ordered Cd0.5Zn0.5Te [I-42d] by HSE06 + SOC -> relaxation-time-normalized electrical conductivity of the undoped crystal parallel to the a axis at 900 K 0.00018 ×10¹⁸ per Ω m s, σcc/τ at zero doping and T = 900 K 0.00018 ×10¹⁸ per Ω m s
ZnSn2O5 [Cmcm], zinc-on-tin antisite defect (ZnSn) by r2SCAN with HSE06 band edges (remark: further charges may be stable) -> (-1/-2) defect level above the top of the valence band 1.76 eV, (-1/-2) defect level below the bottom of the conduction band 0.98 eV
monoclinic Ga2O3, vacancy–hydrogen defect pair (v_O–H_i) by DFT-r2SCAN -> pairing energy (positive if bound) for v_O[+2] + H_i[+1] -> (v_O–H_i)[+3] -0.50 eV
Sr7AuGa16Te16Se16 [P2] by DFT-r2SCAN -> net spin moment 0.0 μB/atom
RbNaPuCl6 [P-31c] by r2SCAN+rVV10 -> valence-band hole effective mass within the ab plane 8.6 m_0, m*h,∥c 47 m_0
Ba2PdO3 (001) [Immm], outermost layer O, subsurface Ba, from the bulk band edges by DFT-HSE06 -> surface electron affinity (EA) 1.6 eV
Ca2Sb [I4/mmm], electrons by HSE06 + SOC -> maximum power factor per unit relaxation time (PF/τ) for Seebeck magnitudes ≥ 100 μV/K at 900 K 27 ×10¹⁰ W/(m K² s)
CrSnO2 [P63/mmc], at 600 K by r2SCAN+U -> median phonon group velocity (heat-carrying modes, κ_max direction) 3.5 km/s, median relaxation time τ of the heat carriers in the direction of maximum thermal conductivity 2.7 ps
La2CoGeO6 [P21/c] by r2SCAN+U -> energy above the ground-state hull 0.0 meV/atom, mass per unit volume 7.00 g/cm^3
PdNi3Si4 [Amm2] by DFT-PBEsol -> electrical resistivity at 300 K 12 micro-ohm cm
Cs2MnBr6, (111) thin film, about 12 Å thick (on the ordered crystal's own axes), with Tl for the outermost Cs by DFT (LDA) -> VBM depth below vacuum 6.5 eV
Hf2RuPdP2 [Ama2] by LAK (remark: doubtful: it includes the strain energy of another functional's geometry) -> relative energy vs. I-42d ordering 5.196 meV/atom
ordered Mg0.2Cd0.8Te [I-4m2], self-localized electron by r2SCAN+rVV10 (remark: no self-trapped carrier was found) -> E_trap 0.00 eV
La2Au2Al3 [C2/m] by DFT-r2SCAN -> average Bader charge of La 1.37 e, average Bader charge of Au -2.09 e, average Bader charge of Al 0.48 e
Sc3SiCl3 [I4132] by DFT-r2SCAN -> vF (rms) 2.84 10⁵ m/s, a-axis plasma frequency 1.86 eV, ħω_p,b 1.86 eV, ħω_p,c 1.86 eV
LaFe2Ga [P63/mmc] by DFT (LDA) -> net spin moment 0.4 μB/atom